## trigonal MoMn2O6 [P-31m]
SevenNet-0 (machine-learned potential) results
wavenumber of the lowest-lying optical phonon at the Brillouin zone centre (negative if imaginary): -317.6 cm-1